DFT results

Calculations on F on O's site in Bi2W2O9 [Pbcn] (site 8d at 0.25 0.01 0.41, in the growth that favours it most) with r2SCAN with HSE06 band edges (remark: further charges may be stable) yield an E$_{form}$ at the VBM (q = +1) of -2.48 eV.
Calculations on Nb on Hf's site in HfSnS3 [Pnma] (in the growth that favours it most) with r2SCAN+rVV10 with HSE06 band edges yield an E$_{form}$ at the VBM (q = +1) of 0.13 eV, an E$_{form}$ at the VBM (q = 0) of 0.96 eV, an E$_{form}$ at the VBM (q = -1) of 2.12 eV, an E$_{form}$ at the VBM (q = -2) of 3.65 eV and an E$_{form}$ at the VBM (q = -3) of 5.64 eV.
Calculations on an aluminum dopant on a beryllium site in Be$_2$PN$_3$ [Cmc2$_1$, no. 36] (in the growth that favours it most) with r2SCAN with HSE06 band edges yield an E$_{form}$ at the VBM (q = +1) of -2.26 eV.
Calculations on a magnesium dopant on a lanthanum site in LaAg$_3$P$_2$S$_8$ [C2/c, no. 15] (in the growth that favours it most) with r2SCAN with HSE06 band edges yield an E$_{form}$ at the VBM (q = +1) of 1.29 eV, an E$_{form}$ at the VBM (q = 0) of 0.80 eV and an E$_{form}$ at the VBM (q = -1) of 1.54 eV.
With r2SCAN with HSE06 band edges, we obtain for a zinc antisite on the gallium site in stannite-type CuZn$_2$GaSe$_4$ (in the growth that favours it most) an E$_{form}$ at the VBM (q = 0) of 0.91 eV and an E$_{form}$ at the VBM (q = -1) of 0.97 eV.
Calculations on S on O's site in V2O3(SeO4)2 [C2/c] (site 8f at 0.1 0.11 0.62, in equilibrium with the phases into which the crystal would decompose) with r2SCAN with HSE06 band edges (remark: further charges may be stable) yield an E$_{form}$ at the VBM (q = +1) of 3.48 eV and an E$_{form}$ at the VBM (q = 0) of 5.23 eV.
With r2SCAN+rVV10 with HSE06 band edges, we obtain for a germanium interstitial in rhombohedral GeTe (in the growth that favours it most) an E$_{form}$ at the VBM (q = -2) of 3.49 eV.
With r2SCAN+rVV10 with HSE06 band edges, we obtain for an arsenic dopant on a tellurium site in ZrGeTe$_4$ [Cmc2$_1$, no. 36] (site 4a at 0 0.48 0.47, in the growth that favours it most) an E$_{form}$ at the VBM (q = 0) of 0.76 eV, an E$_{form}$ at the VBM (q = -1) of 0.79 eV and an E$_{form}$ at the VBM (q = -3) of 2.85 eV.
With r2SCAN with HSE06 band edges, we obtain for a molybdenum interstitial in MoO$_3$ [P6$_3$/m, no. 176] (in equilibrium with the phases into which the crystal would decompose) (remark: further charges may be stable) an E$_{form}$ at the VBM (q = 0) of 8.11 eV and an E$_{form}$ at the VBM (q = -2) of 17.16 eV.
With r2SCAN with HSE06 band edges, we obtain for Mg on Mo's site in MgMoN2 [P63/mmc] (in the growth that favours it most) an E$_{form}$ at the VBM (q = -1) of 2.70 eV and an E$_{form}$ at the VBM (q = -2) of 3.03 eV.
Calculations on an yttrium antisite on the sodium site in NaYRuH$_6$ [F-43m, no. 216] (in the growth that favours it most) with r2SCAN with HSE06 band edges (remark: further charges may be stable) yield an E$_{form}$ at the VBM (q = +2) of -5.86 eV and an E$_{form}$ at the VBM (q = 0) of 1.50 eV.
With r2SCAN with HSE06 band edges, we obtain for a gold-site vacancy in half-Heusler ScAuSn [F-43m, no. 216] (in the growth that favours it most) an E$_{form}$ at the VBM (q = 0) of 0.97 eV and an E$_{form}$ at the VBM (q = -1) of 1.00 eV.
With r2SCAN with HSE06 band edges, we obtain for a tin dopant on a bismuth site in BiSb$_3$O$_9$ [P2$_1$/m, no. 11] (in equilibrium with the phases into which the crystal would decompose) an E$_{form}$ at the VBM (q = 0) of 2.04 eV and an E$_{form}$ at the VBM (q = -1) of 4.30 eV.
Calculations on Mg on La's site in La3AgO6 [P2/m] (site 2n at 0.39 0.5 0.23, in equilibrium with the phases into which the crystal would decompose) with r2SCAN with HSE06 band edges yield an E$_{form}$ at the VBM (q = +2) of 0.40 eV, an E$_{form}$ at the VBM (q = +1) of 1.32 eV and an E$_{form}$ at the VBM (q = -1) of 3.48 eV.
With r2SCAN with HSE06 band edges, we obtain for a zinc dopant on a copper site in LiCuO [I4/mmm, no. 139] (in the growth that favours it most) an E$_{form}$ at the VBM (q = +1) of 0.52 eV, an E$_{form}$ at the VBM (q = 0) of 2.11 eV and an E$_{form}$ at the VBM (q = -1) of 4.08 eV.
With r2SCAN with HSE06 band edges, we obtain for a hafnium-site vacancy in Hf$_3$SiO$_8$ [I-42m, no. 121] (site 4d at 0 0.5 0.25, in the growth that favours it most) (remark: further charges may be stable) an E$_{form}$ at the VBM (q = +1) of 5.97 eV, an E$_{form}$ at the VBM (q = 0) of 7.39 eV, an E$_{form}$ at the VBM (q = -1) of 9.06 eV, an E$_{form}$ at the VBM (q = -2) of 10.86 eV, an E$_{form}$ at the VBM (q = -3) of 12.43 eV and an E$_{form}$ at the VBM (q = -4) of 14.14 eV.
With r2SCAN with HSE06 band edges, we obtain for a copper antisite on the silicon site in wurtzite-stannite Cu$_2$CdSiSe$_4$ (in the growth that favours it most) an E$_{form}$ at the VBM (q = -3) of 5.07 eV.
With r2SCAN with HSE06 band edges, we obtain for an oxygen antisite on the nitrogen site in Sr$_2$PO$_3$N [Pnma, no. 62] (in the growth that favours it most) (remark: further charges may be stable) an E$_{form}$ at the VBM (q = +1) of -2.42 eV and an E$_{form}$ at the VBM (q = -1) of 5.13 eV.
Calculations on a niobium dopant on a tungsten site in WN$_2$ [Fd-3m, no. 227] (in equilibrium with the phases into which the crystal would decompose) with r2SCAN with HSE06 band edges yield an E$_{form}$ at the VBM (q = +1) of 2.57 eV, an E$_{form}$ at the VBM (q = 0) of 2.05 eV and an E$_{form}$ at the VBM (q = -1) of 2.39 eV.
Calculations on La on Ca's site in Ca3WO6 [R-3] (in the growth that favours it most) with r2SCAN with HSE06 band edges (remark: further charges may be stable) yield an E$_{form}$ at the VBM (q = +1) of -3.31 eV and an E$_{form}$ at the VBM (q = 0) of 0.44 eV.
Calculations on Sn vacancy in Cd2Sn2AsP3 [C2] (in the growth that favours it most) with r2SCAN+rVV10 with HSE06 band edges yield an E$_{form}$ at the VBM (q = +2) of 1.53 eV, an E$_{form}$ at the VBM (q = +1) of 1.80 eV, an E$_{form}$ at the VBM (q = 0) of 1.63 eV, an E$_{form}$ at the VBM (q = -1) of 3.15 eV and an E$_{form}$ at the VBM (q = -2) of 4.32 eV.
With r2SCAN with HSE06 band edges, we obtain for the oxygen interstitial in beta-Si$_3$N$_4$ [P6$_3$/m, no. 176] (in the growth that favours it most) an E$_{form}$ at the VBM (q = +2) of 5.51 eV, an E$_{form}$ at the VBM (q = +1) of 5.38 eV, an E$_{form}$ at the VBM (q = -1) of 7.99 eV and an E$_{form}$ at the VBM (q = -2) of 10.57 eV.
With r2SCAN+rVV10 with HSE06 band edges, we obtain for an iron dopant on an arsenic site in InAsSe$_3$ [Cmc2$_1$, no. 36] (in the growth that favours it most) an E$_{form}$ at the VBM (q = +2) of 0.80 eV, an E$_{form}$ at the VBM (q = +1) of 0.64 eV, an E$_{form}$ at the VBM (q = 0) of 0.62 eV, an E$_{form}$ at the VBM (q = -1) of 1.12 eV and an E$_{form}$ at the VBM (q = -2) of 2.57 eV.
With r2SCAN+rVV10 with HSE06 band edges, we obtain for a fluorine dopant on a bromine site in InBr$_3$ [R-3, no. 148] (in the growth that favours it most) (remark: further charges may be stable) an E$_{form}$ at the VBM (q = 0) of 0.27 eV.